First-principles data

HSE06 gives Cd3Zn3S2Se4 (P3m1) (-1.6% uniaxial strain along [1-100]) a minimum optical phonon frequency ω$_{min}$ at the Γ point (imaginary modes negative) of 25.58 cm-1.
PET-MAD-S 1.6 (machine-learned potential) gives potassium tin hafnium selenide (K$_2$SnHfSe$_4$) (P2/m) (applied [100]–[010] shear of +2.25%) a minimum optical phonon frequency ω$_{min}$ at the Γ point (imaginary modes negative) of 57.13 cm-1.
SevenNet-l3i5 (machine-learned potential) predicts that cadmium tantalum oxide (CdTa$_2$O$_6$) (C2/m) has a minimum optical phonon frequency ω$_{min}$ at the Γ point (imaginary modes negative) of 79.79 cm-1.
r²SCAN gives rocksaline MgMoN$_2$ (+2% uniaxial strain parallel to [0001]) a minimum optical phonon frequency ω$_{min}$ at the Γ point (imaginary modes negative) of 117.0 cm-1, an average lattice thermal conductivity at 300 K of 48.90 W/m-K, a κ$_L$ perpendicular to c at 300 K of 60.24 W/m-K, a κ$_L$ along the c axis at 300 K of 26.22 W/m-K and a directionally averaged lattice thermal conductivity at 300 K without isotope scattering of 58.61 W/m-K.